DFT results

r²SCAN+rVV10 with HSE06 band edges predicts that NaCl (100) (Fm-3m) covered by TiAl3 (001) (I4/mmm), lattice match 2 (remark: this method failed a lab check: a barrier's change between two metals on one substrate) has an electron barrier of 2.32 eV and a hole barrier of 4.37 eV.
DFT (r2SCAN) gives monoclinic Zn2Cu8Si in C2/m, monoclinic an interband ε2 (3 eV) of 10 and an interband ε2 (5 eV) of 6.5.
DFT (r2SCAN) gives tetragonal ZnRu in P4/nmm, tetragonal a mean Bader charge (Ru) of -0.16 e and a mean Bader charge (Zn) of 0.16 e.
PET-OMat-S (machine-learned potential) gives monoclinic RhTi in P2/m, monoclinic a lowest optical phonon at the zone centre (negative if imaginary) of 74.37 cm⁻¹.
hybrid DFT (HSE06) gives rhombohedral Al2Co3Se6 in R3, rhombohedral a formation energy of -0.87 eV per atom.
r²SCAN+rVV10 predicts that Li2O (111) (Fm-3m) on Si (111) (Fd-3m), lattice match 2 has a shortest distance across of 1.70 Å.
r²SCAN+rVV10 with HSE06 band edges gives rock salt-structured LiF (110) with a Nb (110) overlayer an electron barrier of 4.80 eV.
DFT (r2SCAN) gives rhombohedral MnW3Ta2 in R-3m, rhombohedral (on the lattice of Ta2V3Mn) a lowest optical phonon at the zone centre (negative if imaginary) of 124.8 cm⁻¹.
r²SCAN with spin–orbit coupling gives mobile electrons in orthorhombic PtLi2H2 in Immm, orthorhombic (remark: The undoped crystal's own electrons and holes change the coefficient by 10 μV/K or more up to 10²¹ per cm³ at 300 K, up to 10²¹ at 600 K and up to 10²¹ at 900 K, and the second set's often at heavier doping and lower temperature too. Those values, of which some even have their sign reversed, hang on the overlap, and on giving electrons and holes the same relaxation time. r2SCAN can close a real gap. HSE06 gives these bands no gap) a Seebeck coefficient at 600 K (doping 1e+18 per cm³) of 12 μV/K, a Seebeck coefficient at 600 K (doping 1e+19 per cm³) of 12 μV/K, a Seebeck coefficient at 600 K (doping 1e+20 per cm³) of 12 μV/K and a Seebeck coefficient at 600 K (doping 1e+21 per cm³) of 14 μV/K.
linear response in r²SCAN gives HfTeS in P-3m1 an electron-phonon coupling λ in r2SCAN of 0.31.
r²SCAN+U predicts that trigonal MnTlKF6 in P-31c, trigonal has a magnetic moment of 0.56 μB per atom.
r²SCAN shifted to the HSE06 gap with spin–orbit coupling predicts that monoclinic SnPbCl4 in P2_1/c, monoclinic has a computed onset above band gap of 0.28 eV, an onset of direct absorption at 10 per μm of 3.50 eV, a direct absorption at 589 nm of 0.00 per μm and an efficiency of an ideal solar cell 0.5 μm thick by direct absorption of 6.9 %.